Compound, Space group, Theory, Result
monoclinic Gd5O4(SeO3)2Br3, C2/m, r²SCAN, energy above hull (E_hull) 0.0 meV/atom; crystal binding energy relative to isolated atoms 5.57 eV per atom; ρ_calc 6.44 g/cc
tetragonal Rb4OBr2, I4/mmm, r²SCAN+rVV10, energy above hull (E_hull) 17 meV/atom; crystal binding energy relative to isolated atoms 2.92 eV per atom; ρ_calc 3.47 g/cc
RbKIn2Br4, P2/m, r²SCAN+rVV10, energy above hull (E_hull) 59 meV/atom; crystal binding energy relative to isolated atoms 2.93 eV per atom; ρ_calc 3.81 g/cc
K2Na2Eu4Ta2O13, C2/c, r²SCAN, energy above hull (E_hull) 0.0 meV/atom; crystal binding energy relative to isolated atoms 5.74 eV per atom; ρ_calc 6.32 g/cc; heat of formation with spin-orbit effects included -2.905 eV per atom